Calculated properties

## hexagonal Ni4BC (P-6m2, no. 187), 1 + 1 superlattice
r2SCAN results
mass density: 7.816 g cm⁻³
average nearest-neighbor distance: 1.958 Å
lattice parameter a: 2.639 Å
lattice constant c: 9.074 Å
average distance from B to its 6 nearest neighbors: 1.993 Å
average distance from C to its 6 nearest neighbors: 1.923 Å

## monoclinic Ba2LaNbO6 (C2/m, no. 12), La-on-Nb antisite defect
r²SCAN with HSE06 band edges results
remark: further charges may be stable
number of singly occupied orbitals in the -1 charge state: 1
number of singly occupied orbitals in the -2 charge state: 0.00